First-principles data

* rhombohedral Zn₄Ti₃ (R-3, no. 148): r²SCAN ε2 at 3 eV excluding the intraband (Drude) term 11, ε2 at 5 eV excluding the intraband (Drude) term 8.7
* La2RuZn (P21/m): r²SCAN ε2 at 0.5 eV excluding the intraband (Drude) term 70, ε2 at 0.75 eV excluding the intraband (Drude) term 50, ε2 at 1 eV excluding the intraband (Drude) term 37, ε2 at 1.25 eV excluding the intraband (Drude) term 33, ε2 at 1.5 eV excluding the intraband (Drude) term 29, ε2 at 2 eV excluding the intraband (Drude) term 24